r2SCAN+D3(BJ)-ATM+SOC run on BiTeF [P3m1, no. 156] finished: unit-cell volume (3 atoms) = 75.56 Å³, volume per atom = 25.19 Å³
PBEsol run on Ba2Y2C5N10 [C2/m, no. 12] finished: unit-cell volume = 570.4 Å³, number of formula units Z = 2
r2SCAN run on Y3P2Bi [P-3m1, no. 164] finished: unit-cell volume = 305.5 Å³, number of atoms in the cell = 12, volume per atom = 25.46 Å³
PW91 run on β-lithium aluminide finished: unit-cell volume = 258.1 Å³, number of formula units Z = 8, volume per atom = 16.13 Å³
r2SCAN run on GaRh8Nb8Ge7 [F-43m, no. 216] finished: unit-cell volume = 1679 Å³, number of atoms in the cell = 96
PBEsol run on ZrTiC2 [I4_1/amd, no. 141] finished: unit-cell volume = 182.1 Å³, number of formula units Z = 4
r2SCAN+rVV10 run on LiLa16Cu15Sb32 [I-42m] finished: unit-cell volume (128 atoms) = 3176 Å³
BLYP run on ZnAg3 [Pm-3m, no. 221] finished: unit-cell volume = 73.21 Å³, number of atoms in the cell = 4
r2SCAN run on TiHf3C2Si2 [P3m1, no. 156] finished: unit-cell volume (8 atoms) = 118.7 Å³, volume per atom = 14.83 Å³
r2SCAN+U run on Tc2FeKO8 [C2/m, no. 12] finished: unit-cell volume = 397.9 Å³, number of formula units Z = 2, volume per atom = 16.58 Å³
SG4 run on La9Fe2Sn3 [P-3m1] finished: unit-cell volume (14 atoms) = 399.3 Å³
PBE+D3(BJ) run on cubic SrF2 [Fm-3m] finished: unit-cell volume = 196.0 Å³, number of atoms in the cell = 12